First-principles data

* hexagonal LiBa2P (space group P63/mmc): r²SCAN E_f -0.78 eV/atom
* cubic rubidium hexabromotellurate(IV): HSE06@PBE calculated direct band gap 2.863 eV